DFT results

formula; space group; theory; result
Fr2TlYbF6; Fm-3m; r2SCAN meta-GGA; "mean Bader basin volume (Fr) 40.9 Å³; mean Bader basin volume (Tl) 27.5 Å³; mean Bader basin volume (Yb) 12.0 Å³; mean Bader basin volume (F) 17.1 Å³"
La2ScAg; Imm2; r2SCAN meta-GGA; "mean Bader basin volume (La) 30.5 Å³; mean Bader basin volume (Sc) 22.1 Å³; mean Bader basin volume (Ag) 33.0 Å³"
Mg2V2O7 (magnesium pyrovanadate); No. 15; r2SCAN meta-GGA; "mean Bader basin volume (Mg) 5.1 Å³; mean Bader basin volume (V) 7.4 Å³; mean Bader basin volume (O) 17.4 Å³"
TlSr2AtO6; No. 146; r2SCAN meta-GGA; "mean Bader basin volume (Tl) 15.8 Å³; mean Bader basin volume (Sr) 17.4 Å³; mean Bader basin volume (At) 14.4 Å³; mean Bader basin volume (O) 15.0 Å³"
Co2InGa; P4/mmm; r2SCAN meta-GGA; "mean Bader basin volume (Co) 12.9 Å³; mean Bader basin volume (In) 15.9 Å³; mean Bader basin volume (Ga) 12.3 Å³"
Ca5Mg2Ga2; No. 64; r2SCAN meta-GGA; "mean Bader basin volume (Ca) 18.0 Å³; mean Bader basin volume (Mg) 52.8 Å³; mean Bader basin volume (Ga) 42.0 Å³"
dittmarite-type NH4NiPO4·H2O; -; r2SCAN+U+rVV10; "mean Bader basin volume (N) 16.4 Å³; mean Bader basin volume (H) 2.2 Å³; mean Bader basin volume (Ni) 8.9 Å³; mean Bader basin volume (P) 2.8 Å³; mean Bader basin volume (O) 14.5 Å³"
Y6Cu2In; No. 71; r2SCAN meta-GGA; "mean Bader basin volume (Y) 22.6 Å³; mean Bader basin volume (Cu) 29.3 Å³; mean Bader basin volume (In) 46.1 Å³"
CeCuOTe; P21/m; r2SCAN meta-GGA; "mean Bader basin volume (Ce) 19.3 Å³; mean Bader basin volume (Cu) 14.6 Å³; mean Bader basin volume (O) 13.3 Å³; mean Bader basin volume (Te) 32.9 Å³"
C14H10O2; P-1; r2SCAN+rVV10; "mean Bader basin volume (C) 9.5 Å³; mean Bader basin volume (H) 6.4 Å³; mean Bader basin volume (O) 19.3 Å³"
EuNiGe2; No. 63; r2SCAN meta-GGA; "mean Bader basin volume (Eu) 19.0 Å³; mean Bader basin volume (Ni) 14.6 Å³; mean Bader basin volume (Ge) 20.6 Å³"
TlH2AsO4; I-42d; r2SCAN meta-GGA; "mean Bader basin volume (Tl) 30.6 Å³; mean Bader basin volume (H) 1.2 Å³; mean Bader basin volume (As) 8.1 Å³; mean Bader basin volume (O) 17.2 Å³"